Task: estimate the r2SCAN+U result for Na4Ni(P2O7)F2 (Imma).
Answer: mean-field estimate of the ordering temperature 26 K, Weiss temperature -26 K, magnon bandwidth W 6.8 meV and maximum spin wave speed c_max 3.6 km/s

Task: estimate the r2SCAN result for Ba3Fe2ScO9 (P-3m1, No. 164).
Answer: mean-field estimate of the ordering temperature 384 K, Weiss temperature 384 K and magnon bandwidth W 125 meV

Task: estimate the r2SCAN+rVV10 result for BaGdAgSe2S (Cmcm, No. 63).
Answer: mean-field estimate of the ordering temperature 2.6 K and Weiss temperature -3.5 K

Task: estimate the r2SCAN result for HgNiPaSe3 (P-1, No. 2).
Answer: mean-field estimate of the ordering temperature 451 K, Weiss temperature 204 K, magnon bandwidth W 548 meV, maximum spin wave speed c_max 53 km/s and minimum spin-wave velocity 5.9 km/s

Q: What does r2SCAN+U give for Mn3Cr3W2O16 (P1, No. 1)?
A: The mean-field estimate of the ordering temperature is 159 K and the Weiss temperature is 115 K.

Q: What does r2SCAN give for GaCrRuO6 (P42nm, No. 102)?
A: The mean-field estimate of the ordering temperature is 337 K, the Weiss temperature is -199 K and the maximum spin wave speed c_max is 24 km/s.

Q: What does r2SCAN give for Tl2Mn2VSe4 (C2/m, No. 12)?
A: The mean-field estimate of the ordering temperature is 850 K, the Weiss temperature is -1200 K, the magnon bandwidth W is 151 meV, the maximum spin wave speed c_max is 45 km/s and the minimum spin-wave velocity is 6.0 km/s.

Q: What does r2SCAN give for Ni8IrS8 (Fm-3m)?
A: The mean-field estimate of the ordering temperature is 103 K, the Weiss temperature is 103 K and the magnon bandwidth W is 233 meV.

Q: What does r2SCAN give for Ba3Y2OsO9 (P-3m1, No. 164)?
A: The mean-field estimate of the ordering temperature is 194 K, the Weiss temperature is 194 K and the magnon bandwidth W is 78 meV.

Task: estimate the r2SCAN+U result for CrVO4-type TiPO4.
Answer: mean-field estimate of the ordering temperature 105 K, Weiss temperature -105 K, magnon bandwidth W 55 meV and maximum spin wave speed c_max 26 km/s

Q: What does r2SCAN+U give for Ba4Ag2Mn2O2(AsO3)(AsO4)3 (P1, No. 1)?
A: The mean-field estimate of the ordering temperature is 64 K, the Weiss temperature is 64 K and the magnon bandwidth W is 17 meV.

Q: What does r2SCAN+U+rVV10 give for Cs2CdVBr6 (Fm-3m, No. 225)?
A: The mean-field estimate of the ordering temperature is 3.0 K, the Weiss temperature is -9.0 K, the magnon bandwidth W is 1.0 meV and the maximum spin wave speed c_max is 0.85 km/s.